{"formula": "KBaAs", "sg": "F-43m, no. 216", "xc": "r2SCAN", "formation energy [eV per atom]": -0.98}
{"formula": "Au₂Cu₁₃", "sg": "P-1, no. 2", "case": "(100) surface plane, 10.7 Å thick film", "xc": "HSE06", "work function [eV]": 4.33}